DFT results

compound, space group, system, method, remark, result
CoAu3Al4, P-3m1, -, HSE06 hybrid DFT, -, density of states within about 0.2 eV of the Fermi level 0.366 states/eV per atom
PdNiIn3, P-3m1, "(10-10) surface, 11.5 Å film", DFT-LDA, -, density of states within about 0.2 eV of the Fermi level 0.464 states/eV per atom
CaFeC, P4/nmm, -, r2SCAN meta-GGA, -, density of states within about 0.2 eV of the Fermi level 0.550 states/eV per atom
Zr2MoAu, Fm-3m, same cell size and shape as Ti2MoAu, HSE06 hybrid DFT, -, density of states within about 0.2 eV of the Fermi level 0.583 states/eV per atom; mean Fermi velocity 5.234 10⁵ m/s
Sr2NiCu, R3m, same cell size and shape as Sr2AuCu, DFT-LDA, -, density of states within about 0.2 eV of the Fermi level 0.751 states/eV per atom
AgCu4Sn, F-43m, -, WC, -, density of states within about 0.2 eV of the Fermi level 0.393 states/eV per atom
Y3PSb2, P-3m1, -, DFT-LDA, -, density of states within about 0.2 eV of the Fermi level 0.175 states/eV per atom
RuO2, P42/mnm, +5.4% shear strain between [110] and [001], revTPSS, -, density of states within about 0.2 eV of the Fermi level 0.550 states/eV per atom
Ni6Ge2Si, P-62m, -, HSE06 hybrid DFT, -, density of states within about 0.2 eV of the Fermi level 0.205 states/eV per atom
MoIr3, P63/mmc, "(11-20) in-plane biaxial strain of +2.4%, no out-of-plane cell relaxation", DFT-LDA, -, density of states within about 0.2 eV of the Fermi level 0.655 states/eV per atom
BaCuGe3, I4mm, -, TM, -, density of states within about 0.2 eV of the Fermi level 0.218 states/eV per atom
Ag2AuIn, P4/mmm, on the lattice of Pd2AuIn, HISS, -, density of states within about 0.2 eV of the Fermi level 0.205 states/eV per atom; mean Fermi velocity 14.59 10⁵ m/s
AgAs3, R-3m, -, r2SCAN meta-GGA, -, density of states within about 0.2 eV of the Fermi level 0.470 states/eV per atom; mean Fermi velocity 8.995 10⁵ m/s
cubic perovskite BaMoO3, Pm-3m, -0.5% strain applied along the [001] axis, r2SCAN meta-GGA, -, "density of states within about 0.2 eV of the Fermi level 0.381 states/eV per atom; energy relative to the unstrained cell 0.142 meV/atom; uniaxial stress, positive in tension -0.922 GPa"
Ti2RhCuAl2, P-6m2, -, r2SCAN meta-GGA, -, "density of states within about 0.2 eV of the Fermi level 0.797 states/eV per atom; Drude plasma energy (mean over directions) 3.973 eV; Drude plasma energy (in the basal plane) 2.822 eV; Drude plasma energy (along c) 5.605 eV; resistivity times mean free path, ρλ (mean over directions) 10.58 10⁻¹⁶ Ω m²; resistivity times mean free path, ρλ (in the basal plane) 20.88 10⁻¹⁶ Ω m²"
Hf2GeSi2, P4/mbm, -, LAK, -, density of states within about 0.2 eV of the Fermi level 0.621 states/eV per atom
Mn2Ga2Se5, -, "freestanding sheet, bilayer, 0° twist, Se atop Ga", BEEF-vdW, -, density of states within about 0.2 eV of the Fermi level 0.204 states/eV per atom; largest spin moment on one atom 4.292 μB
SbNO2H6, Cmmm, -, r2SCAN+D3(BJ), -, density of states within about 0.2 eV of the Fermi level 0.611 states/eV per atom
AlGa3N3As, Cm, -, DFT-LDA, -, density of states within about 0.2 eV of the Fermi level 0.077 states/eV per atom
Zr3PdZn2, P4/mmm, -, WC, -, density of states within about 0.2 eV of the Fermi level 0.799 states/eV per atom
Pd5AuBi4, Immm, +2.25% shear strain between [010] and [001], r2SCAN-L, -, density of states within about 0.2 eV of the Fermi level 0.466 states/eV per atom
K2WCl4I2, I4/mmm, -, LAK, -, density of states within about 0.2 eV of the Fermi level 0.979 states/eV per atom
(001)-oriented Zr8CN2 surface, C2/m, slab thickness = 4.9 Å, SOGGA, -, density of states within about 0.2 eV of the Fermi level 1.171 states/eV per atom
A15 Nb3Sn, Pm-3n, biaxially strained by -1% in the (110) plane, r2SCAN meta-GGA, "doubtful: the cells may differ in a second way, such as a distortion that only some of them made, so their differences needn't come from the stated change", density of states within about 0.2 eV of the Fermi level 1.253 states/eV per atom
HfFe4Zr, F-43m, +1% uniaxial strain along [001], DFT (PBEsol), -, density of states within about 0.2 eV of the Fermi level 0.861 states/eV per atom; spin polarisation near the Fermi level -15.78 %; largest spin moment on one atom 1.706 μB; magnetocrystalline anisotropy (positive for an easy axis) 0.007 meV/atom; magnetocrystalline anisotropy per volume (positive for an easy axis) 0.081 MJ/m³; orbital moment of the most magnetic element 0.049 μB
BaSrPdAg, F-43m, -, MS1, -, density of states within about 0.2 eV of the Fermi level 0.565 states/eV per atom; mean Fermi velocity 5.506 10⁵ m/s
In4NAs3, Pmm2, -, DFT (PBEsol), -, density of states within about 0.2 eV of the Fermi level 0.052 states/eV per atom
CuZnGa2, Cmcm, -, optB88-vdW, -, density of states within about 0.2 eV of the Fermi level 0.250 states/eV per atom
GaAl3N3As, P3m1, -, HSE06 hybrid DFT, -, density of states within about 0.2 eV of the Fermi level 0.042 states/eV per atom
AuSb2, Pnnm, -, HSE06 hybrid DFT, -, density of states within about 0.2 eV of the Fermi level 0.403 states/eV per atom
Ta2Cr3, I4/mmm, same cell size and shape as V2Cr3, MS-B86bl, -, density of states within about 0.2 eV of the Fermi level 0.538 states/eV per atom
(0001)-oriented Pd3AuBi6Sb2 surface, R-3, slab thickness = 4.0 Å, r2SCAN+SOC, "doubtful: the cells may differ in a second way, such as a distortion that only some of them made, so their differences needn't come from the stated change", density of states within about 0.2 eV of the Fermi level 0.559 states/eV per atom